[r²SCAN] Ga₄CoSc₅ [P4/mmm]: ΔE_hull = 26 meV/atom, cohesive energy (E_coh) = 4.22 eV/atom, electronic density of states at the Fermi level N(E_F) = 0.38 per eV per atom, unrenormalised electronic heat capacity coefficient = 9.0 mJ/(mol K²), theoretical density = 5.17 g/cc
[r²SCAN] InTaTi₄ [C2/m]: ΔE_hull = 50 meV/atom, cohesive energy (E_coh) = 4.93 eV/atom, electronic density of states at the Fermi level N(E_F) = 1.02 per eV per atom, unrenormalised electronic heat capacity coefficient = 14.40 mJ/(mol K²), theoretical density = 7.52 g/cc, formation energy with SOC = -0.086 eV/atom